DFT results

[PET-MAD-S 1.6 (machine-learned potential)] TiNiSi-type LaPdSn: volume of the conventional unit cell = 294.3 Å³, number of formula units Z = 4
[PET-MAD-S 1.6 (machine-learned potential)] SbGaN₂ in P3m1: volume of the conventional unit cell (Z = 1) = 65.87 Å³